Cu2IrO5 [C2/c]; HSE06; effective mass of holes m_h along the highest-mass direction 5.9 m_e; hole DOS mass m_dh 3.7 m_e; effective density of states in the valence band at 300 K 1.8e+20 cm⁻³